r2SCAN+rVV10 run on ordered K2.5Na0.5P (space group P6_3/mmc) finished: VB1–VB2 splitting = 0.00 eV
r²SCAN run on Sr3Al2SnSi (space group Imm2) finished: stiffness matrix element C11 = 106 GPa, stiffness matrix element C12 = 17.3 GPa, stiffness matrix element C13 = 21.9 GPa, stiffness matrix element C22 = 71.3 GPa, stiffness matrix element C23 = 20.8 GPa, stiffness matrix element C33 = 88.7 GPa
LDA run on CdZn2Te3 (space group Cm), lithium substituting for zinc, 1 out of 10 finished: calculated largest E_g near the Fermi energy = 0.921 eV, calculated highest occupied to lowest unoccupied eigenvalue gap = 0.000 eV
r2SCAN+rVV10 run on InBr (space group Cmcm) (remark: of the electrons alone, at long wavelengths) finished: n = 2.74, birefringence δ = 0.366
r²SCAN run on MgIr2Al3 (space group Cmmm) finished: interband part of Im ε(ω) at a photon energy of 0.5 eV = 30, interband part of Im ε(ω) at a photon energy of 0.75 eV = 8.4, interband part of Im ε(ω) at a photon energy of 1 eV = 4.6, interband part of Im ε(ω) at a photon energy of 1.25 eV = 3.7, interband part of Im ε(ω) at a photon energy of 1.5 eV = 3.2, interband part of Im ε(ω) at a photon energy of 2 eV = 3.8
TPSS run on ordered Hf0.75Zr0.25 (space group Pmm2), with the lattice vectors of Sc3Zr finished: near-Fermi-level density of states (DOS, window half-width ≈ 0.2 eV) = 0.872 states/eV per atom, average v_F = 3.378 10⁵ m/s
r²SCAN run on scheelite-type HfGeO4(101), 13.2 Å thick film finished: surface electron affinity χ = 2.33 eV
r²SCAN run on Zn2PtO4 (space group P4322) finished: dE_g/dP = 15.5 meV/GPa, calculated band gap volume deformation potential = -2.78 eV, calculated volume deformation potential of the minimum direct band gap = -2.78 eV, hydrostatic bulk modulus = 179 GPa